Simulation summary

AlScN2 [R3m, #160], uniaxially strained by -0.8% along [1-100] by PET-MAD-S 1.6 (machine-learned potential) -> volume 12.4 Å³/atom
Sr2BN2I [P-6m2, #187] by r²SCAN+rVV10 -> density-of-states mass of the holes 11.97 mₑ, holes' distance to the next band at their edge 0.49 eV, holes' least distance to the next band, among the states near their edge 0.24 eV
TaCsNF3 [P-62m, #189] by r²SCAN+rVV10 -> net moment 0.00 μB/atom
Sn2MgO3 [Cmc2_1, #36], 2D form, 1L by PBE+D3(BJ) -> cleavage energy 0.35 J/m2
full-Heusler Ni2MnGe by PBE -> net moment 0.98 μB/atom
elpasolite BiKCs2F6 by HSE06 -> electronic permittivity 2.20, lowest optical vibration at Γ -62 cm⁻¹, highest vibration at Γ, with the longitudinal shift 459 cm⁻¹
PtCu3 [Pm-3m], -0.75% biaxial strain in the (111) plane by MEAM (force field) -> energy relative to the unstrained cell 1.224 meV/atom, mean in-plane stress, positive in tension -2.102 GPa
Zn5La2NaI2 [R-3m, #166] by r2SCAN -> energy of formation -0.76 eV/atom
VCrTeBr3 [Pm, #6] by HSE06 -> band gap by HSE06 1.48 eV
bismuth tellurium chloride [P6_3mc, #186], 2D form, 1L by SevenNet-0+D3(BJ) (machine-learned potential) -> cleavage energy 0.24 J/m2
gallium(III) arsenate [I-4, #82] by HSE06 -> calculated least direct gap 6.03 eV
Al5GaZr2 [Immm, #71] by r2SCAN -> density 4.69 g/cm³, energy above competing phases 0 meV/atom, cohesive energy 4.56 eV/atom, states at Fermi level 0.24 per eV per atom